Computed values

r²SCAN run on orthorhombic TaV2W3Mo6 [Cmmm] finished: states at Fermi level with spin-orbit coupling = 0.41 per eV per atom